At the PET-OMAD-S (machine-learned potential) level, SrPdBr6 (strontium palladium bromide) [R-3, #148] shows a cell volume (hexagonal axes) of 703.6 Å³ and a number of formula units Z of 3.